First-principles data

Task: estimate the DFT-PBEsol result for RbSbO2 [C2/c].
Answer: cell volume V 332.0 Å³ and number of atoms in the cell 16

Q: What does DFT-r2SCAN give for CrYSi2 [Cmcm, No. 63]?
A: The cell volume V is 283.5 Å³, the number of atoms in the cell is 16 and the volume per atom is 17.72 Å³.

Task: estimate the MACE-MPA-0 (machine-learned potential) result for Ag2In3 [C2/m].
Answer: cell volume V (Z = 2) 225.4 Å³

Q: What does r2SCAN+rVV10 give for Y2N [R-3m, No. 166]?
A: The cell volume V (hexagonal axes) is 188.5 Å³ and the number of formula units Z is 3.

Q: What does DFT-r2SCAN give for Rh12Fe3Ce [R-3m, No. 166]?
A: The cell volume V (hexagonal axes, Z = 3) is 682.6 Å³.

Q: What does DFT-PBEsol give for GaY2P3 [P-6m2, No. 187]?
A: The cell volume V is 123.8 Å³ and the number of formula units Z is 1.

Q: What does SevenNet-l3i5 (machine-learned potential) give for Hf3SiO8 [Immm, No. 71]?
A: The cell volume V is 275.6 Å³, the number of formula units Z is 2 and the volume per atom is 11.48 Å³.

Q: What does DFT-PBEsol give for Al3GaIn2YN7 [Cm, No. 8]?
A: The cell volume V is 358.9 Å³ and the number of atoms in the cell is 28.

Q: What does DFT-PBEsol give for Cu2GeTe3 [Immm]?
A: The cell volume V is 255.7 Å³, the number of formula units Z is 2 and the volume per atom is 21.31 Å³.

Q: What does SevenNet-0 (machine-learned potential) give for PtBaSi3 [I4mm, No. 107]?
A: The cell volume V (10 atoms) is 200.1 Å³.

Q: What does DFT-r2SCAN give for PaLi2O3 [Cmmm, No. 65]?
A: The cell volume V (12 atoms) is 156.0 Å³ and the volume per atom is 13.00 Å³.

Q: What does DFT-r2SCAN give for ordered Ta0.5Nb0.5C [I41/amd, No. 141]?
A: The cell volume V is 178.9 Å³, the number of atoms in the cell is 16 and the volume per atom is 11.18 Å³.